Calculated properties

SevenNet-0 (machine-learned potential) predicts that LiScAs2O7 in C2 has a volume of the unit cell (Z = 2) of 286.1 Å³ and a volume per atom of 13.00 Å³.
r2SCAN+rVV10 predicts that Ag3NO3S in R3c, #161 has a unit cell volume (hexagonal axes) of 659.5 Å³ and a number of atoms in the cell of 48.